{"formula": "Cu₂In₂S₃Te", "sg": "C2, no. 5", "case": "pressure: 4 GPa", "xc": "DFT (r2SCAN)", "calculated minimum direct energy gap [eV]": 0.505}
{"formula": "In₃Au₂P₅", "sg": "C2/m, no. 12", "xc": "MACE-MPA-0 (machine-learned potential)", "G_VRH [GPa]": 29.51, "VRH Young's modulus [GPa]": 78.02, "maximum phonon frequency at Γ (simulation cell) [cm^-1]": 223.3, "Poisson's ratio νH in the Hill approximation": 0.322, "longitudinal acoustic velocity (polycrystalline average) [km s⁻¹]": 3.875, "polycrystalline transverse sound velocity [km s⁻¹]": 1.987}
{"formula": "Na₄NpSe₅", "sg": "I4/m, no. 87", "xc": "r2SCAN+rVV10", "net magnetization [μ_B/atom]": 0.0}
{"formula": "YSc₂Zr₂N₅", "sg": "R-3m, no. 166", "case": "spin-orbit: if heavy", "xc": "anisotropic Eliashberg theory in r2SCAN", "r2SCAN superconducting critical temperature from the anisotropic Eliashberg equations with any spin–orbit coupling (SOC) correction applied [K]": 4.1}
{"formula": "W₃C₂", "sg": "R-3c, no. 167", "xc": "hybrid DFT (HSE06)", "electronic DOS in a window of about ±0.2 eV centered on the Fermi energy [states/eV per atom]": 0.483}
{"formula": "lithium metaaluminate", "sg": "P6₃/mmc, no. 194", "case": "pressure: 4 GPa", "xc": "hybrid DFT (HSE06)", "calculated VBM–CBM gap [eV]": 5.8}
{"formula": "In₂AlAs₃", "sg": "I-4m2, no. 119", "case": "hole-type charge carriers", "xc": "HSE06+SOC", "largest ratio of power factor to scattering time at 300 K with a thermopower of at least 100 μV/K in magnitude [×10¹⁰ W/(m K² s)]": 6.1, "largest ratio of power factor to scattering time at 600 K with a thermopower of at least 100 μV/K in magnitude [×10¹⁰ W/(m K² s)]": 23}
{"formula": "Sr₄GaAl", "sg": "P4/mmm, no. 123", "xc": "DFT (r2SCAN)", "V/N [Å³/atom]": 38}
{"formula": "PbNb₃S₆", "sg": "P6₃/mcm, no. 193", "xc": "DFT (r2SCAN)", "plasma energy [eV]": 2.15, "RMS Fermi velocity [×10⁵ m/s]": 3.62, "λ × ρ0 [×10⁻¹⁶ Ω m²]": 38.9, "smallest principal plasma frequency [eV]": 0.50, "highest plasma frequency ωp in any direction [eV]": 2.61, "best-axis ρλ [×10⁻¹⁶ Ω m²]": 26.4}
{"formula": "BaGaPO", "sg": "P3m1", "xc": "DFT (r2SCAN)", "electron effective mass m* [m₀]": 0.30}
{"formula": "Hf₃TiTe₈", "sg": "R-3m, no. 166", "case": "two-dimensional structure, N = 2 layers", "xc": "rev-vdW-DF2", "cleaving energy [J/m^2]": 0.3}
{"formula": "Ti2Sn2TeS3Se4", "sg": "P1", "xc": "MACE-MPA-0 (machine-learned potential)", "G_VRH [GPa]": 7.27, "VRH Young's modulus [GPa]": 16.85, "maximum phonon frequency at Γ (simulation cell) [cm^-1]": 354.3, "formation energy referenced to the C2 phases of TiSnS₂Se₂ and TiSnTe₂Se₂ [meV atom⁻¹]": -1.831, "Poisson's ratio νH in the Hill approximation": 0.160, "longitudinal acoustic velocity (polycrystalline average) [km s⁻¹]": 2.155}